Computed values

Compound  Symmetry  Case  Functional  Remark  Result  observed
ScNiBi<sub>2</sub>  P4/nmm  -  DFT-r2SCAN  -  density of states within about 0.2 eV of the Fermi level 0.590 states/eV per atom  -
dimanganese boride (Mn<sub>2</sub>B)  I4/mcm  (101)-oriented surface, 6.3 Å slab  DFT-r2SCAN  doubtful  density of states within about 0.2 eV of the Fermi level 1.181 states/eV per atom  -
CoNiW2As4  P-3m1  on the lattice of CoNiW2P4  DFT-PBEsol  -  density of states within about 0.2 eV of the Fermi level 0.292 states/eV per atom  -
Fe2O3  R-3c  -  DFT-PBEsol  -  density of states within about 0.2 eV of the Fermi level 0.777 states/eV per atom; spin polarisation near the Fermi level -99.08 %; largest spin moment on one atom 0.893 μB  ordered moment = 5 μB (α, corundum, for Fe, approximate, neutron diffraction)